Simulation summary

When Nb3Sb4Te3 (Im-3m) is calculated with r²SCAN, the unit cell volume is 969.2 Å³ and the number of atoms in the cell is 40.

When YTeO3F (P21/m, No. 11) is calculated with r²SCAN, the unit cell volume (12 atoms) is 211.8 Å³.

We ran r2SCAN+D4 on C2N4S2 (C2/m, No. 12) and found that its unit cell volume is 253.8 Å³ and its number of atoms in the cell is 16.

When Ti4Cu2O9 (C2/m, No. 12) is calculated with r2SCAN+U, the unit cell volume is 808.8 Å³ and the number of formula units Z is 4.

When W3Mo (P2/m) is calculated with EAM (force field), the unit cell volume (4 atoms) is 63.49 Å³.

When Rh7Mn5Te2 (R-3m, No. 166) is calculated with GGA-PBE, the unit cell volume (hexagonal axes, Z = 3) is 635.5 Å³.

We ran SOGGA on L12 CuAu3 and found that its unit cell volume (4 atoms) is 61.78 Å³.

When scheelite-type WPbO4 (I41/a, No. 88) is calculated with GGA-PBEsol, the unit cell volume (Z = 4) is 355.6 Å³.

When CoCl3 (R-3) is calculated with r2SCAN+U, the unit cell volume (hexagonal axes, 24 atoms) is 514.6 Å³ and the volume per atom is 21.44 Å³.

We ran r2SCAN+D3(BJ) on B2NAs (P1) and found that its unit cell volume (Z = 1) is 42.48 Å³.

When MnZrGe2 (P4/nmm, No. 129) is calculated with r²SCAN, the unit cell volume is 134.3 Å³, the number of formula units Z is 2 and the volume per atom is 16.79 Å³.

We ran r2SCANh on HgZn4Si5As10 (I-4) and found that its unit cell volume is 1747 Å³, its number of formula units Z is 4 and its volume per atom is 21.84 Å³.

When FeNb4Si (P4/mcc, No. 124) is calculated with LDA, the unit cell volume (Z = 2) is 183.7 Å³.

We ran GGA-PBEsol on Ta2N (P-3m1, No. 164) and found that its unit cell volume is 39.56 Å³ and its number of atoms in the cell is 3.

We ran r²SCAN on orthorhombic perovskite NbKO3 and found that its unit cell volume is 130.1 Å³, its number of atoms in the cell is 10 and its volume per atom is 13.01 Å³.

We ran rev-vdW-DF2 on ScGe2SbSe5 (P3m1) and found that its unit cell volume (9 atoms) is 222.0 Å³.

When CdSbI (P21/m, No. 11) is calculated with SevenNet-0+D3(BJ) (machine-learned potential) (remark: doubtful), the unit cell volume is 227.5 Å³, the number of formula units Z is 2 and the volume per atom is 37.92 Å³.

We ran optB88-vdW on half-Heusler PtTiGe (F-43m, No. 216) and found that its unit cell volume is 216.6 Å³ and its number of atoms in the cell is 12.

When AlPS4 (I-4, No. 82) is calculated with r2SCAN+rVV10, the unit cell volume (12 atoms) is 264.0 Å³.

We ran r²SCAN on Au2Pd7 (C2/m, No. 12) and found that its unit cell volume (18 atoms) is 278.7 Å³.

We ran r²SCAN on ordered Cd0.5Zn0.5O (P1, No. 1) and found that its unit cell volume (8 atoms) is 111.6 Å³.

When AgBi3O10P2 (P1, No. 1) is calculated with r²SCAN, the unit cell volume (Z = 1) is 225.9 Å³.

When AlAgLa2B9 (I4/mmm, No. 139) is calculated with r²SCAN, the unit cell volume (Z = 4) is 642.7 Å³.

When Zn3Cu11GeS15 (Cm, No. 8) is calculated with r²SCAN, the unit cell volume (60 atoms) is 1073 Å³.